Computed values

Br₆InRbSn (P312, trigonal)
functional: HSE06
remark: doubtful
harmonic average of the effective mass of holes over crystal directions: 6.254 m_0

Pb4Te3I2 (C2/m)
functional: r2SCAN shifted to the HSE06 gap + spin-orbit coupling
calculated offset of the absorption onset above the band gap: 0.14 eV
direct absorption onset at α = 10 μm⁻¹: 1.43 eV
absorption coefficient at 589 nm from direct transitions: 50 per μm
ideal solar conversion efficiency of a 0.5 micron thick PV cell without phonon-assisted absorption: 20.0 %

half-Heusler ScAuSn (F-43m), (111) surface
functional: r²SCAN
remark: may be polar
γ_surf: 1.4 J m-2

Pd₃Sr₆Zn (P2₁/m, monoclinic)
functional: r²SCAN
maximum ρλ over the transport axes: 65.4 ×10⁻¹⁶ Ω m²

AgAlCd₂Se₄ (Cm, monoclinic), uniaxially strained by +3% along [100]
functional: HSE06
unit cell dimension a: 15.93 Å
lattice constant b: 4.153 Å
lattice parameter c: 7.443 Å
ρ_calc: 5.148 g/cm^3
mean nearest-neighbour (NN) spacing: 2.507 Å
shortest Cd–neighbor distance in the first coordination shell: 2.580 Å

cubic BaSnO3 (Pm-3m)
functional: HSE06, with r2SCAN's spin-orbit correction
calculated energy gap of the photodiode's absorbing layer: 2.51 eV

Pd₅Zr (Cmmm, orthorhombic)
functional: PET-OMat-S (machine-learned potential)
lowest optical phonon frequency at Γ (imaginary shown as negative): 109.9 cm-1

delafossite AgInO2 (R-3m), +2.4% uniaxial strain along [1-100], other dimensions held
functional: HSE06
calculated band-gap energy: 1.6 eV
measured: unstrained AgInO2 (R-3m): band gap = 2.0 eV